Computed values

- CdMnTe2 in P4/mmm: r2SCAN meta-GGA (remark: not the ground state) total magnetic moment 4.89 μB per formula unit
- tetragonal LiMnN2 in I-42d: r2SCAN meta-GGA total magnetic moment 0.00 μB per formula unit
- monoclinic MoF5 in C2/m: r2SCAN0 total magnetic moment 0.00 μB per formula unit
- monoclinic PbCu12Be5Ge6Se24 in C2: HSE06 hybrid DFT total magnetic moment 0.00 μB per formula unit